{"compound": "Ti2Si3C5", "space_group": "P3m1, trigonal", "system": "at the lattice parameters of W2Si3C5", "method": "MACE-MPA-0 (machine-learned potential)", "lowest optical phonon frequency at Γ (imaginary shown as negative) [cm-1]": 88.51}
{"compound": "NbVInC", "space_group": "P-3m1, trigonal", "method": "PBEsol", "lowest optical phonon frequency at Γ (imaginary shown as negative) [cm-1]": 67.86, "phonon contribution to the basal-plane electrical resistivity at 300 K [μΩ cm]": 33.82, "c-axis resistivity due to electron-phonon scattering at 300 K [μΩ cm]": 93.71, "λ": 0.490, "electronic mean free path ℓ at 300 K [nm]": 3.912}
{"compound": "beta-BaZrF6", "system": "+3% isotropic strain within the (001) plane", "method": "HSE06", "lowest optical phonon frequency at Γ (imaginary shown as negative) [cm-1]": 10.98}
{"compound": "ScCd2", "space_group": "P6/mmm, hexagonal", "method": "HSE12s", "lowest optical phonon frequency at Γ (imaginary shown as negative) [cm-1]": 59.88}
{"compound": "chalcopyrite BeCN2", "method": "PBEsol", "lowest optical phonon frequency at Γ (imaginary shown as negative) [cm-1]": 605.1, "orientationally averaged electronic relative permittivity ε_r,∞": 4.819, "isotropically averaged refractive index n(λ → ∞)": 2.195, "extraordinary minus ordinary refractive index": 0.025}
{"compound": "FrBiCl6", "space_group": "R-3, rhombohedral", "method": "SOGGA", "lowest optical phonon frequency at Γ (imaginary shown as negative) [cm-1]": 31.10}
{"compound": "CdMg2S2Se", "space_group": "R3m, rhombohedral", "method": "PET-OMAD-S (machine-learned potential)", "lowest optical phonon frequency at Γ (imaginary shown as negative) [cm-1]": 43.46}
{"compound": "KVTe3", "space_group": "C222_1, orthorhombic", "method": "PBEsol", "lowest optical phonon frequency at Γ (imaginary shown as negative) [cm-1]": 28.03}
{"compound": "MnCo2AuN", "space_group": "P4/mmm, tetragonal", "method": "PET-OMat-S (machine-learned potential)", "lowest optical phonon frequency at Γ (imaginary shown as negative) [cm-1]": 132.6}
{"compound": "Zr2PtS6", "space_group": "P-3m1, trigonal", "system": "uniaxially strained by +3% along [1-100], zero transverse strain", "method": "HSE06+D3", "lowest optical phonon frequency at Γ (imaginary shown as negative) [cm-1]": 18.88}
{"compound": "SrGe2Se3", "space_group": "P-3m1, trigonal", "method": "PBEsol", "lowest optical phonon frequency at Γ (imaginary shown as negative) [cm-1]": -29.40}
{"compound": "Ga5AlAs4Bi2", "space_group": "P3m1", "method": "r2SCAN", "lowest optical phonon frequency at Γ (imaginary shown as negative) [cm-1]": 25.77, "direction-averaged lattice contribution to the thermal conductivity at 300 K [W m-1 K-1]": 11.28, "lattice thermal conductivity perpendicular to the c axis at 300 K [W m-1 K-1]": 14.60, "average lattice thermal conductivity of the isotopically pure crystal at 300 K [W m-1 K-1]": 11.39}
{"compound": "AgI", "space_group": "P-3m1, trigonal", "method": "vdW-DF3-opt1", "lowest optical phonon frequency at Γ (imaginary shown as negative) [cm-1]": 38.08}
{"compound": "PtSnTe3S", "space_group": "P3m1, trigonal", "method": "rev-vdW-DF2", "lowest optical phonon frequency at Γ (imaginary shown as negative) [cm-1]": 30.93}
{"compound": "D022 TaPd3", "space_group": "I4/mmm", "system": "+3% biaxial strain in the (001) plane", "method": "HSE06", "lowest optical phonon frequency at Γ (imaginary shown as negative) [cm-1]": 103.2}
{"compound": "Hf2Zr2CN3", "space_group": "P-3m1, trigonal", "method": "SevenNet-0 (machine-learned potential)", "lowest optical phonon frequency at Γ (imaginary shown as negative) [cm-1]": 81.30}
{"compound": "anatase HfO2", "system": "P = 6 GPa", "method": "PBEsol", "lowest optical phonon frequency at Γ (imaginary shown as negative) [cm-1]": 115.2}
{"compound": "Ni3Mn3Ga2", "space_group": "Pmmm, orthorhombic", "method": "MACE-MPA-0 (machine-learned potential)", "remark": "not the ground state; doubtful: it relaxed to a cell whose proportions differ from the given one's by over 8%", "lowest optical phonon frequency at Γ (imaginary shown as negative) [cm-1]": 117.7}
{"compound": "Rh2ZnGe", "space_group": "P4/mmm, tetragonal", "method": "MACE-MPA-0 (machine-learned potential)", "lowest optical phonon frequency at Γ (imaginary shown as negative) [cm-1]": 94.11}
{"compound": "Cd5STe4", "space_group": "R3m, rhombohedral", "system": "uniaxially strained by +1.6% along [1-100], zero transverse strain", "method": "HSE06", "lowest optical phonon frequency at Γ (imaginary shown as negative) [cm-1]": 22.91}
{"compound": "MoPtAl2", "space_group": "P4/mmm, tetragonal", "system": "-1% isotropic strain within the (001) plane", "method": "r2SCAN", "lowest optical phonon frequency at Γ (imaginary shown as negative) [cm-1]": 114.4}
{"compound": "Sr2SnPbSi", "space_group": "Pm, monoclinic", "system": "-1.2% isotropic strain within the (010) plane", "method": "PBEsol", "lowest optical phonon frequency at Γ (imaginary shown as negative) [cm-1]": 49.16}
{"compound": "YTiSi", "space_group": "P4/nmm, tetragonal", "method": "PET-OMat-S (machine-learned potential)", "lowest optical phonon frequency at Γ (imaginary shown as negative) [cm-1]": 121.5}
{"compound": "ZrPtO4", "space_group": "I4_1md, tetragonal", "method": "PBEsol", "lowest optical phonon frequency at Γ (imaginary shown as negative) [cm-1]": 91.10}
{"compound": "LiCa2PSe", "space_group": "P4/mmm, tetragonal", "system": "-4.5% isotropic strain within the (001) plane", "method": "r2SCAN", "lowest optical phonon frequency at Γ (imaginary shown as negative) [cm-1]": -85.64, "orientationally averaged electronic relative permittivity ε_r,∞": 6.185, "isotropically averaged refractive index n(λ → ∞)": 2.487}
{"compound": "cinnabar-type CdTe", "space_group": "P3121", "system": "-0.5% uniaxial strain along [1-100]", "method": "Stillinger-Weber (force field)", "lowest optical phonon frequency at Γ (imaginary shown as negative) [cm-1]": 16.12}
{"compound": "Ir2CuZn", "space_group": "P4mm, tetragonal", "system": "-0.75% uniaxial strain parallel to [100]", "method": "r2SCAN", "lowest optical phonon frequency at Γ (imaginary shown as negative) [cm-1]": 107.7}
{"compound": "Hf3CN2", "space_group": "P-3m1, trigonal", "method": "PET-OMAD-S (machine-learned potential)", "lowest optical phonon frequency at Γ (imaginary shown as negative) [cm-1]": 103.1}
{"compound": "CoSnO2", "space_group": "P6_3/mmc, hexagonal", "method": "HSE06", "lowest optical phonon frequency at Γ (imaginary shown as negative) [cm-1]": 40.86}
{"compound": "LiScNiSi", "space_group": "F-43m, cubic", "system": "biaxially strained by +2.4% in the (001) plane, cell otherwise fixed", "method": "rev-vdW-DF2", "lowest optical phonon frequency at Γ (imaginary shown as negative) [cm-1]": 186.7}
{"compound": "Bi3Sb2Se", "space_group": "P-3m1, trigonal", "method": "PET-MAD-S 1.6 (machine-learned potential)", "lowest optical phonon frequency at Γ (imaginary shown as negative) [cm-1]": -71.22}
{"compound": "YTeBr", "space_group": "Pmmn, orthorhombic", "system": "biaxially strained by +2% in the (001) plane, cell otherwise fixed", "method": "rVV10", "lowest optical phonon frequency at Γ (imaginary shown as negative) [cm-1]": 47.31}